First-principles data

r²SCAN run on Ca2Pd2Cu (space group Fdd2) finished: Pd NQCC (absolute value) = 203 MHz, highest zero-field quadrupole resonance frequency of the Pd nuclei = 59.9 MHz, main component V_zz of the EFG tensor at Cu = -4.45 ×10²¹ V/m², asymmetry parameter η of the Cu EFG tensor = 0.09, Cu NQCC (absolute value) = 23.7 MHz, highest zero-field quadrupole resonance frequency of the Cu nuclei = 11.9 MHz
LDA run on GaMnFe2 (space group Fm-3m) finished: lattice parameter along the a axis = 5.548 angstrom
r²SCAN run on GaCdPr (space group P-62m) finished: number of 5d electrons per praseodymium atom in filled states = 2.3, band center ε_5d − E_F of occupied Pr states = -1.96 eV, number of 4d electrons per cadmium atom in filled states = 9.9, band center ε_4d − E_F of occupied Cd states = -9.20 eV, number of 4s electrons per gallium atom in filled states = 1.3, band center ε_4s − E_F of occupied Ga states = -6.18 eV
r²SCAN run on SnV3C2 (space group P63/mmc), on the lattice of V3AlC2 finished: ab-plane electron-phonon resistivity at room temperature = 27.40 micro-ohm cm, phonon resistivity ρ_ph parallel to c at room temperature = 66.71 micro-ohm cm, λ_e-ph = 0.663, electron MFP at room temperature = 3.236 nm